First-principles data

tetragonal Zr2FeGa8 (P4/mmm); r2SCAN; E_f: -0.4 eV atom⁻¹
tetragonal BaMgO2 (P4/nmm), antisite Ba on the Mg sublattice (BaMg); DD-RSH-CAM (remark: further charges may be stable); (2+/0) charge transition level above the VBM: 1.55 eV; (2+/0) charge transition level below the CBM: 4.12 eV
cubic Sc2WH6 (Fm-3m); r2SCAN; energy above the hull (EAH): 78 meV atom⁻¹; cohesive energy: 3.79 eV atom⁻¹; crystallographic density D_x: 5.92 g/cm^3; spin-orbit-corrected formation energy per atom: -0.450 eV atom⁻¹
monoclinic Zn2Sn2SbP3 (C2); r2SCAN+rVV10; magnetic moment: 0.0 μ_B/atom
orthorhombic Ba2ZnAs2 (Ibam); HSE06 + SOC; σ_a/τ (undoped, 600 K): 7.8e-05 ×10¹⁸ per Ω m s; σ_a/τ (undoped, 900 K): 0.0066 ×10¹⁸ per Ω m s; relaxation-time-normalized electrical conductivity of the undoped crystal parallel to the b axis at 600 K: 0.00012 ×10¹⁸ per Ω m s; relaxation-time-normalized electrical conductivity of the undoped crystal parallel to the b axis at 900 K: 0.0091 ×10¹⁸ per Ω m s; σ_c/τ (undoped, 600 K): 0.00031 ×10¹⁸ per Ω m s; σ_c/τ (undoped, 900 K): 0.020 ×10¹⁸ per Ω m s
monoclinic Cd3Al3Bi3SeS2 (Cm); r2SCAN; frequency of the lowest Γ-point optical mode (negative values denote imaginary frequencies): 39.36 cm⁻¹
cubic NbMnCo4 (F-43m); PBEsol; current-weighted MFP at 300 K: 5.2 nm; current spin polarization (majority spin positive): 62 %
tetragonal Eu2NiH6 (I4/mmm), 151Eu Mössbauer spectrum; r2SCAN; Eu isomer shift relative to EuF3: -8.6 mm/s; quadrupole coupling eQV_zz at the Eu site: -2.84 mm/s; EFG V_zz (Eu): -2.26 ×10²¹ V/m²; η of the EFG at Eu: 0.00
YZr3Fe8 (R3m); r2SCAN; G: 76.0 GPa; Young's modulus: 190 GPa; Poisson ratio (ν): 0.25; crystallographic density D_x: 7.31 g/cm^3; hydrostatic bulk modulus: 125 GPa; universal anisotropy: 0.08
rhombohedral MnNi2Zn4 (R-3m); HSE06; theoretical band gap E_g: 0.0 eV
monoclinic TiSi2O6 (C2/c), at 600 K; r2SCAN; phonon thermal conductivity in the a direction inside one 100 nm grain: 3.5 W/m·K; b-axis lattice thermal conductivity of a single 100 nm grain: 3.6 W/m·K; c-axis lattice thermal conductivity of a single 100 nm grain: 5.8 W/m·K
YCuOSe (P4/nmm), at 10 GPa; r2SCAN (remark: without LO-TO splitting); ω_max(Γ): 569 cm⁻¹